Simulation summary

At the r2SCAN+rVV10 level, Y₂ScZrBi₄ (space group P2/m) shows an energy above hull of 49 meV/atom, a cohesive energy of 4.50 eV/atom, a states at Fermi level of 0.34 per eV per atom, an unenhanced Sommerfeld coefficient of 6.48 mJ/(mol K²), a density of 8.32 g/cm³ and a formation energy with spin-orbit coupling of -0.843 eV/atom.
At the DFT-r2SCAN level, CaCu₂As₂ (space group I4/mmm) shows an energy above hull of 28 meV/atom, a cohesive energy of 3.68 eV/atom, a states at Fermi level of 0.34 per eV per atom, an unenhanced Sommerfeld coefficient of 4.00 mJ/(mol K²) and a density of 5.91 g/cm³.
At the DFT-r2SCAN level, Y₂RhIrGa₄ (space group Amm2) shows an energy above hull of 24 meV/atom, a cohesive energy of 4.86 eV/atom, a states at Fermi level of 0.63 per eV per atom, an unenhanced Sommerfeld coefficient of 11.76 mJ/(mol K²), a density of 8.59 g/cm³ and a formation energy with spin-orbit coupling of -0.840 eV/atom.
According to DFT-r2SCAN, La₅Ru₂ (space group C2/c) has an energy above hull of 6 meV/atom, a cohesive energy of 4.89 eV/atom, a states at Fermi level of 0.95 per eV per atom, an unenhanced Sommerfeld coefficient of 15.61 mJ/(mol K²) and a density of 7.06 g/cm³.
At the DFT-r2SCAN level, BaZr₂F₁₁ (space group Ibam) shows an energy above hull of 106 meV/atom, a cohesive energy of 5.38 eV/atom, a states at Fermi level of 0.75 per eV per atom, an unenhanced Sommerfeld coefficient of 24.8 mJ/(mol K²) and a density of 3.50 g/cm³.
At the DFT-r2SCAN level, Ce₆Mg₂₃Ge (space group Fm3̄m) shows an energy above hull of 0.0 meV/atom, a cohesive energy of 2.38 eV/atom, a states at Fermi level of 0.69 per eV per atom, an unenhanced Sommerfeld coefficient of 48.6 mJ/(mol K²) and a density of 3.15 g/cm³.
According to DFT-r2SCAN, CaAu6Sn (space group P-1) has an energy above hull of 59 meV/atom, a cohesive energy of 3.54 eV/atom, a states at Fermi level of 0.33 per eV per atom, an unenhanced Sommerfeld coefficient of 6.16 mJ/(mol K²), a density of 13.63 g/cm³ and a formation energy with spin-orbit coupling of -0.299 eV/atom.
At the DFT-r2SCAN level, Mg₂Zn (space group P6₂22) shows an energy above hull of 7 meV/atom, a cohesive energy of 1.71 eV/atom, a states at Fermi level of 0.38 per eV per atom, an unenhanced Sommerfeld coefficient of 2.67 mJ/(mol K²) and a density of 3.24 g/cm³.
According to DFT-r2SCAN, Y₃Au₄Al₄ (space group Immm) has an energy above hull of 87 meV/atom, a cohesive energy of 4.43 eV/atom, a states at Fermi level of 0.48 per eV per atom, an unenhanced Sommerfeld coefficient of 12.3 mJ/(mol K²), a density of 8.55 g/cm³ and a formation energy with spin-orbit coupling of -0.780 eV/atom.
At the DFT-r2SCAN level, Zr₂Nb₄Al₃C₃ (space group C2/c) shows an energy above hull of 0.0 meV/atom, a cohesive energy of 6.58 eV/atom, a states at Fermi level of 0.37 per eV per atom, an unenhanced Sommerfeld coefficient of 10.3 mJ/(mol K²) and a density of 6.07 g/cm³.
According to DFT-r2SCAN, Pd8AlGe2 (space group C2/m) has an energy above hull of 37 meV/atom, a cohesive energy of 4.52 eV/atom, a states at Fermi level of 0.41 per eV per atom, an unenhanced Sommerfeld coefficient of 10.7 mJ/(mol K²) and a density of 10.32 g/cm³.
According to DFT-r2SCAN, ScZr₂Sb (space group Cmcm) has an energy above hull of 0.0 meV/atom, a cohesive energy of 5.12 eV/atom, a states at Fermi level of 0.89 per eV per atom, an unenhanced Sommerfeld coefficient of 8.40 mJ/(mol K²), a density of 6.17 g/cm³ and a formation energy with spin-orbit coupling of -0.631 eV/atom.